First-principles data

* zinc-blende ZnS (space group F-43m, No. 216), at 7.5 GPa: GGA-PBEsol Grüneisen coefficient at a temperature of 300 K 0.431, molar heat capacity at constant pressure and 300 K 43.92 J/(mol K), entropy S at T = 298.15 K 56.56 J/(mol K); vs experiment: ZnS (sphalerite, F-43m) at ambient pressure: heat capacity = 46.12 J/(mol K), standard entropy = 57.7 J/(mol K) (298.15 K); ZnS (zincblende, F-43m) at ambient pressure: Grüneisen parameter = -0.14 (low-temperature limit, from thermal expansion)